Calculations on La1 P3 Y2 in P-3m1 with DFT (r2SCAN) yield a reflectivity for light of wavelength 450 nm of 33 %, a reflectivity for light of wavelength 550 nm of 33 %, a reflectivity for light of wavelength 633 nm of 35 % and a reflectivity for light of wavelength 650 nm of 36 %.

Calculations on Fe1 Ni1 in P4/nmm with DFT (r2SCAN) yield a NN Ni–Ni separation of 2.46 Å and a NN Fe–Fe separation of 2.48 Å.

With DFT (r2SCAN), we obtain for Ca2Mg2Al15 in R-3m a Re(ε) at 633 nm of -30 and an imaginary dielectric function ε2(633 nm) of 32.

Experimentally, BaTiO3 (phase not stated) has a surface electron affinity of 3.82 eV (conduction band minimum relative to vacuum). Calculations on the (10-12) surface of hexagonal barium metatitanate (terminated by 2 O over Ba3O3 (out of Ba4O4), Ti and O, from the bulk band edges) with DFT (r2SCAN) yield a surface electron affinity of 2.75 eV.

With DFT (r2SCAN), we obtain for NaTbGeO4 in Pnma (remark: 4f levels left out) a calculated minimum direct band gap of 4.49 eV.

Calculations on Ag5 Br1 F4 in I4/m with DFT (r2SCAN) yield a unit-cell edge length a of 7.940 Å, a length of lattice vector c of 5.192 Å, a calculated density of 7.054 g cm⁻³ and a ⟨dNN⟩ of 2.382 Å.

Calculations on K2 O4 Os1 Rb2 in C2/m with DFT (r2SCAN) yield a largest sphere-integrated spin magnetisation of 0.81 μ_B.

With DFT (r2SCAN), we obtain for C4 Hf8 N1 in R-3m a calculated band gap with SOC of 0.00 eV.

With r²SCAN+rVV10, we obtain for a random alloy of AgInTeSe in I-42d a formation energy per atom of -0.40 eV per atom.

With DFT (r2SCAN), we obtain for Zr2Ni2SnSb in I-42d a Re(ε) at 633 nm of 20 and an imaginary dielectric function ε2(633 nm) of 13.

Calculations on Cs2 O7 Sr1 U2 in I4/mmm with r²SCAN+U yield a zz component of the Cs electric-field-gradient tensor in its principal axis system of 3.21 ×10²¹ V/m², a cesium electric field gradient (EFG) asymmetry parameter of 0.00, a Cs quadrupolar coupling magnitude of 0.266 MHz, a highest NQR transition frequency for Cs of 0.057 MHz, a zz component of the Sr electric-field-gradient tensor in its principal axis system of -0.57 ×10²¹ V/m² and a strontium electric field gradient (EFG) asymmetry parameter of 0.01.

With DFT (r2SCAN), we obtain for TaIr in Pmma a magnetic moment per atom of 0.00 μB/atom.